Calculated properties

According to r²SCAN+rVV10, Ba₆Sb₂PS in P2₁/c has a conventional cell volume (Z = 2) of 823.4 Å³.

According to r2SCAN, Ta₄NiH₅ in I4̄m2 has a unit-cell volume (Z = 2) of 190.8 Å³.

According to PBEsol, Ba₂Al₇Ge in P4̄m2 has a volume of the conventional unit cell (10 atoms) of 229.2 Å³ and a volume per atom of 22.92 Å³.

According to MACE-MPA-0 (machine-learned potential), Ni₆SnTe₂ in I4mm has a conventional cell volume of 278.1 Å³ and a number of atoms in the cell of 18.

At the PBE level, InBeP in P4/nmm shows a cell volume V of 108.9 Å³, a number of atoms in the cell of 6 and a volume per atom of 18.15 Å³.

At the r2SCAN level, Hf₂Pd₅Au in P4/mmm shows a unit cell volume of 129.7 Å³ and a number of formula units Z of 1.

At the r2SCAN level, ZrRu2TaN4 in P2/m shows a cell volume V of 83.16 Å³, a number of atoms in the cell of 8 and a volume per atom of 10.39 Å³.

According to r²SCAN+rVV10, Cs₂RbCdI₅ in I4/mcm has a cell volume of 1653 Å³ and a number of atoms in the cell of 36.

According to PBEsol, Hf₃ScSb₂ in P4̄m2 has a unit cell volume (Z = 1) of 127.6 Å³ and a volume per atom of 21.27 Å³.

At the MACE-MPA-0 (machine-learned potential) level, orthorhombic NiGe in Pnma shows a cell volume (8 atoms) of 109.7 Å³.

According to r²SCAN+rVV10, SnGeTe₂ in P2₁/m has a unit cell volume of 242.9 Å³ and a number of formula units Z of 2.

According to PBE, Ca₄SnPbO₈ in P2/m has a cell volume (14 atoms) of 194.6 Å³.

According to PBEsol, SnP in I4mm has a volume of the unit cell of 86.65 Å³, a number of atoms in the cell of 4 and a volume per atom of 21.66 Å³.

According to r2SCAN, KReBr6 in R-3 has a unit-cell volume (hexagonal axes, 24 atoms) of 801.1 Å³.

At the PET-MAD-S 1.6 (machine-learned potential) level, KIF in I4/mmm shows a cell volume V (12 atoms) of 331.5 Å³.

According to r2SCAN, Co₉Ge in P2₁/m has a unit-cell volume of 219.4 Å³ and a number of formula units Z of 2.